According to DFT-r2SCAN, orthorhombic Tc2P(101) surface (Pnma) (remark: on (101), nearest to Tc) has a r2SCAN activation energy for dissociation of adsorbed H2O of 0.49 eV, a r2SCAN saddle-point energy for H2O dissociation of -0.19 eV and a final-state energy for H2O dissociation onto adjacent sites (r2SCAN) of -1.45 eV.